| Compound | Symmetry | Case | Functional | Remark | Result |
|---|---|---|---|---|---|
| IrAsTe | P2_13, No. 198 | - | r²SCAN+D4 | - | net spin moment 0.00 μB per atom |
| LiFe3V2O8 | C2/m, No. 12 | - | r²SCAN+U | - | ρ 4.64 g/cm³; decomposition energy (negative if stable) 3 meV per atom |
| SiGeO4 | Cmmm, No. 65 | neutral germanium vacancy defect (Vac_Ge), -2.25% biaxial strain in the (001) plane ({001} in the parent tetragonal cell), 24-atom supercell, referenced to the pure elements | rSCAN | doubtful: it includes the strain energy of another functional's geometry | formation enthalpy 11.95 eV |
| La2NiMnO6 | C2/m | - | r²SCAN+U | - | volume 11.6 A^3/atom |
| Rb3KH4 | Pm-3m | - | DFT-PBEsol | - | average ε∞ 2.933; isotropically averaged refractive index n(λ → ∞) 1.713; refractive index difference ne − no 0.000 |
| CsFeF4 | P4/mmm, No. 123 | - | r²SCAN+U | - | maximum magnetic moment on an individual atom 4.02 μ_B; magnetic polarization J 0.00 T; energy of the lowest non-ferromagnetic order relative to the ferromagnetic state -108 meV per magnetic atom |
| K2CrS2 | Immm, No. 71 | - | DFT-HSE06 | - | computed smallest direct gap 2.79 eV |
| Cs2Al2As2O7 | P-3m1, No. 164 | - | DFT-HSE06 | - | computed energy band gap 5.32 eV |
| KZnAs | P63/mmc | - | DFT-PBEsol | - | computed lowest direct bandgap 0.389 eV |
| TlIO3 | R3m, No. 160 | - | DFT-r2SCAN | - | high-frequency dielectric constant 4.53 |
| AuCu3-type PrSn3 | - | - | DFT-PBE | 4f moments left out | net spin moment 0.00 μB per atom |
| chalcopyrite ZnSiAs2 | I-42d, No. 122 | - | DFT-PBEsol | - | Hill shear modulus 44.28 GPa; Young's modulus E in the Hill approximation 111.1 GPa; single-crystal elastic constant C11 116.7 GPa; single-crystal elastic constant C12 53.28 GPa; single-crystal elastic constant C13 55.98 GPa |